| Formula | Symmetry | Functional | Log moment slope with log volume | Hydrostatic bulk modulus [GPa] |
|---|---|---|---|---|
| V4WRu3 | No. 47 | r2SCAN | 5.86 | 260 |